Simulation summary

formula; symmetry; theory; result
Bi3AuBa2; Pmm2; r2SCAN+rVV10; "elastic shear modulus 10.4 GPa; Young's modulus 28.5 GPa; Poisson ratio 0.37; calculated density 8.40 g/cc; bulk modulus (K) 33.9 GPa; A_U 3.0"
K2SbBr5; C2; DFT-PBEsol; orientationally averaged effective hole mass (harmonic average) 0.928 m₀
ZnCd2PbSe4; Pm; SevenNet-l3i5 (machine-learned potential); K_0 39 GPa
BaIrH5; Pna21; DFT-HSE06; "computed E_g (direct) 3.79 eV; computed E_g (with SOC) 3.43 eV; computed E_g^dir (with SOC) 3.58 eV"